| Crystal | Symmetry | Functional | Result |
|---|---|---|---|
| Sc4Sn3 | I-43d, #220 | DFT (PBEsol) | volume of the unit cell (Z = 4) 646.8 Å³ |
| AgInZr | F-43m, #216 | MACE-MPA-0 (machine-learned potential) | volume of the unit cell (Z = 4) 280.0 Å³; volume per atom 23.33 Å³ |
| marcasite P2Ru | - | DFT (r2SCAN) | unit cell volume 87.35 Å³; number of formula units Z 2; volume per atom 14.56 Å³ |
| Fe2Si4Y3 | C2/m, #12 | DFT (r2SCAN) | cell volume V 328.5 Å³; number of atoms in the cell 18 |
| cubic NaNbO3 | - | hybrid DFT (HSE06) | unit cell volume (5 atoms) 60.69 Å³ |
| GeSiSn | Cm, #8 | GFN1-xTB (tight binding) | unit cell volume (12 atoms) 308.6 Å³ |
| Mo2IrCo5 | Amm2 | DFT (r2SCAN) | unit cell volume 192.5 Å³; number of atoms in the cell 16 |
| CuNa2O8S2 | C2/m, #12 | r²SCAN+U | volume of the unit cell (26 atoms) 337.7 Å³ |
| ordered Mg0.5Zn0.5La | Fm-3m, #225 | DFT (r2SCAN) | volume of the unit cell 459.3 Å³; number of atoms in the cell 16; volume per atom 28.71 Å³ |
| Ag6GeIn | Fmmm, #69 | BEEF-vdW | unit-cell volume 620.0 Å³; number of atoms in the cell 32 |
| FePPd | P4/nmm, #129 | SevenNet-l3i5 (machine-learned potential) | cell volume V 74.95 Å³; number of formula units Z 2 |
| C8CoEu6Fe | P-1, #2 | DFT (r2SCAN) | unit cell volume 265.9 Å³; number of atoms in the cell 16 |